DFT results

Within r²SCAN+D3(BJ), YSc₂Ti₃Pt₃ (space group #38) is found to have a unit cell volume (18 atoms) of 340.3 Å³.

Ti₂NbCu (space group #225) was studied in AM05, where its unit cell volume equals 242.4 Å³, its number of formula units Z equals 4 and its volume per atom equals 15.15 Å³.

PtIrAl₂ (space group #119) was studied in GGA-PBEsol, where its unit cell volume equals 112.9 Å³ and its number of atoms in the cell equals 8.

ReMoO₆ (space group #99) was studied in GGA-PBEsol, where its unit cell volume (Z = 1) equals 108.0 Å³.